Task: estimate the hybrid DFT (HSE06) result for Sc₂GaN₃ [#63].
Answer: cell volume (Z = 4) 257.7 Å³

Q: What does DFT (LDA) give for Zr2NO [R-3m]?
A: The cell volume (hexagonal axes, 12 atoms) is 139.8 Å³.

Q: What does DFT-PBEsol give for Tl2InBr3 [Cmmm]?
A: The cell volume is 356.0 Å³ and the number of formula units Z is 2.

Task: estimate the DFT (r2SCAN) result for KCoF₄ [#36].
Answer: cell volume (24 atoms) 343.4 Å³

Task: estimate the PBE+D3(BJ) result for chalcopyrite CuAlSe₂.
Answer: cell volume (16 atoms) 342.5 Å³

Q: What does CHGNet 0.3.0+D3(BJ) (machine-learned potential) give for NaKMnF₄ [#107]?
A: The cell volume is 222.4 Å³ and the number of atoms in the cell is 14.

Task: estimate the DFT (r2SCAN) result for Pd₉CuSn₂ [#123].
Answer: cell volume (12 atoms) 185.8 Å³

Q: What does DFT (r2SCAN) give for CaCd₂As₂ [#164]?
A: The cell volume (5 atoms) is 121.2 Å³.